Computed values

With r²SCAN, we obtain for Rh₄MgSr [F4̄3m, #216] an energy above the ground-state hull of 94 meV atom⁻¹, a cohesive energy of 4.42 eV per atom, a Fermi-level density of states of 1.11 per eV per atom, an unrenormalised electronic heat capacity coefficient of 15.66 mJ/(mol K²) and a ρ of 8.29 g/cm3. With GGA-PBEsol, we obtain for BiAlCdSe [R3m, #160] a lowest optical-branch frequency at the BZ center (negative for an imaginary mode) of 33.38 cm-1, an average linear thermal expansion coefficient at 300 K of 6.235 ppm/K, a Gruneisen gamma at 300 K of 0.658, a molar heat capacity at constant pressure and 300 K of 94.68 J/(mol K) and a S(298.15 K) of 163.72 J/(mol K). Calculations on MoIrZn [P4mm] with r²SCAN yield an energy above the ground-state hull of 58 meV atom⁻¹, a cohesive energy of 4.96 eV per atom, a Fermi-level density of states of 0.39 per eV per atom, an unrenormalised electronic heat capacity coefficient of 2.73 mJ/(mol K²), a ρ of 13.59 g/cm3 and a heat of formation with spin-orbit effects included of -0.211 eV per atom. With r²SCAN, we obtain for Ti6Nb3Au [P21/m] an energy above the ground-state hull of 85 meV atom⁻¹, a cohesive energy of 5.15 eV per atom, a Fermi-level density of states of 1.08 per eV per atom, an unrenormalised electronic heat capacity coefficient of 25.4 mJ/(mol K²), a ρ of 7.30 g/cm3 and a heat of formation with spin-orbit effects included of -0.081 eV per atom. Calculations on LaY(AsO4)2 [I-4] with r²SCAN yield an isochoric molar heat capacity at 50 K of 31 J/(mol K), an isochoric molar heat capacity at 100 K of 94 J/(mol K), an isochoric molar heat capacity at 200 K of 176 J/(mol K), an isochoric molar heat capacity at 298 K of 221 J/(mol K), an isochoric molar heat capacity at 600 K of 272 J/(mol K) and an isochoric molar heat capacity at 1000 K of 289 J/(mol K). Calculations on Pt₂Mo [I4/mmm, #139] with PBEsol+DMFT yield an electronic specific heat coefficient of 5.400 mJ/(mol K²). With r²SCAN, we obtain for Ni₈Co₂V [C2/m, #12] an energy above the ground-state hull of 38 meV atom⁻¹, a cohesive energy of 4.72 eV per atom, a Fermi-level density of states of 0.88 per eV per atom, an unrenormalised electronic heat capacity coefficient of 22.9 mJ/(mol K²) and a ρ of 9.01 g/cm3. Calculations on RbZr2(PO4)3 [R-3c] with r²SCAN yield an isochoric molar heat capacity at 50 K of 63 J/(mol K), an isochoric molar heat capacity at 100 K of 139 J/(mol K), an isochoric molar heat capacity at 200 K of 239 J/(mol K), an isochoric molar heat capacity at 298 K of 301 J/(mol K), an isochoric molar heat capacity at 600 K of 391 J/(mol K) and an isochoric molar heat capacity at 1000 K of 425 J/(mol K). Calculations on Mg₂SrP₂ [P3̄m1, #164] with r²SCAN yield a lowest optical-branch frequency at the BZ center (negative for an imaginary mode) of 129.8 cm-1, an average linear thermal expansion coefficient at 300 K of 11.47 ppm/K, a linear thermal expansion coefficient perpendicular to the c axis at 300 K of 10.28 ppm/K, a linear expansion coefficient α_∥c at 300 K of 13.86 ppm/K, a Gruneisen gamma at 300 K of 1.253 and a molar heat capacity at constant pressure and 300 K of 113.95 J/(mol K). With r²SCAN, we obtain for PdTiZr₂ [P4/mmm, #123] an energy above the ground-state hull of 27 meV atom⁻¹, a cohesive energy of 5.38 eV per atom, a Fermi-level density of states of 0.82 per eV per atom, an unrenormalised electronic heat capacity coefficient of 7.76 mJ/(mol K²) and a ρ of 7.22 g/cm3. With r²SCAN, we obtain for Cu₂Bi₂CeO₄S₂ [I4/mmm, #139] an energy above the ground-state hull of 10 meV atom⁻¹, a cohesive energy of 4.61 eV per atom, a Fermi-level density of states of 0.46 per eV per atom, an unrenormalised electronic heat capacity coefficient of 11.9 mJ/(mol K²), a ρ of 7.86 g/cm3 and a heat of formation with spin-orbit effects included of -1.479 eV per atom. With r²SCAN, we obtain for CoIrAl2 [P4/mmm] an energy above the ground-state hull of 31 meV atom⁻¹, a cohesive energy of 5.54 eV per atom, a Fermi-level density of states of 0.16 per eV per atom, an unrenormalised electronic heat capacity coefficient of 1.52 mJ/(mol K²), a ρ of 10.01 g/cm3 and a heat of formation with spin-orbit effects included of -0.772 eV per atom.